First-principles data

[DFT (PBEsol)] LiLaScCd (space group F4̄3m): lowest ω_opt(Γ) (< 0 if imaginary) = 103.8 cm^-1